Simulation summary

HSE run on PrAuGe (space group P6_3mc), holes in the valence band finished: Seebeck coefficient at room temperature and a carrier concentration of 1e+18 cm⁻³ = -10 uV/K, Seebeck coefficient at room temperature and a carrier concentration of 1e+19 cm⁻³ = -10 uV/K, Seebeck coefficient at room temperature and a carrier concentration of 1e+20 cm⁻³ = -9 uV/K, Seebeck coefficient at room temperature and a carrier concentration of 1e+21 cm⁻³ = 11 uV/K
r²SCAN with spin–orbit coupling run on HP-KB3O5 (space group C2/c), holes in the valence band (remark: The holes are so heavy that they may hop rather than move in bands, which the calculation assumes) finished: Seebeck coefficient at room temperature and a carrier concentration of 1e+18 cm⁻³ = 702 uV/K, Seebeck coefficient at room temperature and a carrier concentration of 1e+19 cm⁻³ = 503 uV/K, Seebeck coefficient at room temperature and a carrier concentration of 1e+20 cm⁻³ = 307 uV/K, Seebeck coefficient at room temperature and a carrier concentration of 1e+21 cm⁻³ = 121 uV/K
HSE06 with spin–orbit coupling run on MgBeSn2P4 (space group I-4), conduction electrons finished: Seebeck coefficient at room temperature and a carrier concentration of 1e+18 cm⁻³ = -421 uV/K, Seebeck coefficient at room temperature and a carrier concentration of 1e+19 cm⁻³ = -237 uV/K, Seebeck coefficient at room temperature and a carrier concentration of 1e+20 cm⁻³ = -122 uV/K, Seebeck coefficient at room temperature and a carrier concentration of 1e+21 cm⁻³ = -56 uV/K
HSE06 with spin–orbit coupling run on LiSr3NbO6 (space group R-3c), holes in the valence band finished: Seebeck coefficient at room temperature and a carrier concentration of 1e+18 cm⁻³ = 716 uV/K, Seebeck coefficient at room temperature and a carrier concentration of 1e+19 cm⁻³ = 517 uV/K, Seebeck coefficient at room temperature and a carrier concentration of 1e+20 cm⁻³ = 321 uV/K, Seebeck coefficient at room temperature and a carrier concentration of 1e+21 cm⁻³ = 139 uV/K
r²SCAN with spin–orbit coupling run on SrGa2O4 (space group P2_1/c), conduction electrons finished: Seebeck coefficient at room temperature and a carrier concentration of 1e+18 cm⁻³ = -368 uV/K, Seebeck coefficient at room temperature and a carrier concentration of 1e+19 cm⁻³ = -181 uV/K, Seebeck coefficient at room temperature and a carrier concentration of 1e+20 cm⁻³ = -53 uV/K
r²SCAN with spin–orbit coupling run on Cs2NaErF6 (space group Fm-3m), holes (remark: The holes are so heavy that they may hop rather than move in bands, which the calculation assumes) finished: Seebeck coefficient at room temperature and a carrier concentration of 1e+18 cm⁻³ = 850 uV/K, Seebeck coefficient at room temperature and a carrier concentration of 1e+19 cm⁻³ = 652 uV/K, Seebeck coefficient at room temperature and a carrier concentration of 1e+20 cm⁻³ = 454 uV/K, Seebeck coefficient at room temperature and a carrier concentration of 1e+21 cm⁻³ = 262 uV/K
HSE06 with spin–orbit coupling run on LaF3 (space group Pmmn), conduction electrons finished: Seebeck coefficient at room temperature and a carrier concentration of 1e+18 cm⁻³ = -600 uV/K, Seebeck coefficient at room temperature and a carrier concentration of 1e+19 cm⁻³ = -402 uV/K, Seebeck coefficient at room temperature and a carrier concentration of 1e+20 cm⁻³ = -213 uV/K, Seebeck coefficient at room temperature and a carrier concentration of 1e+21 cm⁻³ = -83 uV/K
r²SCAN with spin–orbit coupling run on β1-Cu3Al, conduction electrons (remark: The undoped crystal's own electrons and holes change the coefficient by 10 μV/K or more up to 10²¹ per cm³ at 300 K, up to 10²¹ at 600 K and up to 10²¹ at 900 K, and the second set's often at heavier doping and lower temperature too. Those values hang on the overlap, and on giving electrons and holes the same relaxation time. r2SCAN can close a real gap) finished: Seebeck coefficient at room temperature and a carrier concentration of 1e+18 cm⁻³ = 0 uV/K, Seebeck coefficient at room temperature and a carrier concentration of 1e+19 cm⁻³ = 0 uV/K, Seebeck coefficient at room temperature and a carrier concentration of 1e+20 cm⁻³ = 0 uV/K, Seebeck coefficient at room temperature and a carrier concentration of 1e+21 cm⁻³ = 0 uV/K
r²SCAN with spin–orbit coupling run on LaSbF8 (space group P21/m), holes (remark: The holes are so heavy that they may hop rather than move in bands, which the calculation assumes) finished: Seebeck coefficient at room temperature and a carrier concentration of 1e+18 cm⁻³ = 802 uV/K, Seebeck coefficient at room temperature and a carrier concentration of 1e+19 cm⁻³ = 604 uV/K, Seebeck coefficient at room temperature and a carrier concentration of 1e+20 cm⁻³ = 406 uV/K, Seebeck coefficient at room temperature and a carrier concentration of 1e+21 cm⁻³ = 205 uV/K
r²SCAN with spin–orbit coupling run on Pb4Zr3TiO12 (space group P1), holes finished: Seebeck coefficient at room temperature and a carrier concentration of 1e+18 cm⁻³ = 565 uV/K, Seebeck coefficient at room temperature and a carrier concentration of 1e+19 cm⁻³ = 370 uV/K, Seebeck coefficient at room temperature and a carrier concentration of 1e+20 cm⁻³ = 193 uV/K, Seebeck coefficient at room temperature and a carrier concentration of 1e+21 cm⁻³ = 56 uV/K
HSE06 with spin–orbit coupling run on ZrF4 (space group P2_1/c), conduction electrons finished: Seebeck coefficient at room temperature and a carrier concentration of 1e+18 cm⁻³ = -628 uV/K, Seebeck coefficient at room temperature and a carrier concentration of 1e+19 cm⁻³ = -430 uV/K, Seebeck coefficient at room temperature and a carrier concentration of 1e+20 cm⁻³ = -238 uV/K, Seebeck coefficient at room temperature and a carrier concentration of 1e+21 cm⁻³ = -86 uV/K
r²SCAN with spin–orbit coupling run on MgGaN (space group P4/nmm), conduction electrons (remark: The undoped crystal's own electrons and holes change the coefficient by 10 μV/K or more up to 10²¹ per cm³ at 300 K, up to 10²¹ at 600 K and up to 10²¹ at 900 K, and the second set's often at heavier doping and lower temperature too. Those values hang on the overlap, and on giving electrons and holes the same relaxation time. r2SCAN can close a real gap) finished: Seebeck coefficient at room temperature and a carrier concentration of 1e+18 cm⁻³ = -1 uV/K, Seebeck coefficient at room temperature and a carrier concentration of 1e+19 cm⁻³ = -1 uV/K, Seebeck coefficient at room temperature and a carrier concentration of 1e+20 cm⁻³ = -1 uV/K, Seebeck coefficient at room temperature and a carrier concentration of 1e+21 cm⁻³ = -2 uV/K